Calculated properties

rigid-ion Morse (force field) run on Zn2Sc2O5 in P63/mmc finished: volume of the conventional unit cell = 222.7 Å³, number of atoms in the cell = 18
r2SCAN+rVV10 run on orthorhombic MnTiTe2 in Pnma finished: volume of the conventional unit cell (16 atoms) = 379.0 Å³
DFT-r2SCAN run on orthorhombic Y2Mg3Fe2 in Cmmm finished: volume of the conventional unit cell (Z = 2) = 315.8 Å³
DFT-HSE06 run on orthorhombic Pd2CuAl in Fmmm finished: volume of the conventional unit cell = 218.6 Å³, number of atoms in the cell = 16, volume per atom = 13.66 Å³